{"compound": "Sn2Nb2O7", "space_group": "C2/m", "method": "HSE06 hybrid DFT", "clamped-ion dielectric permittivity ε(∞)": 5.39, "index of refraction (n)": 2.32, "birefringence magnitude": 0.100, "sub-bandgap reflectance": 0.158, "electronic polarizability [Å³ per formula unit]": 22.3}
{"compound": "Mn₂Al₄Si₅O₁₈", "space_group": "#66", "method": "r2SCAN+U and HSE06", "clamped-ion dielectric permittivity ε(∞)": 2.36, "ionic dielectric constant": 2.69, "index of refraction (n)": 1.54, "birefringence magnitude": 0.025, "sub-bandgap reflectance": 0.045, "electronic polarizability [Å³ per formula unit]": 29.9, "expt.": "refractive index 1.537 (cordierite, single crystal, at 589 nm, least principal value)"}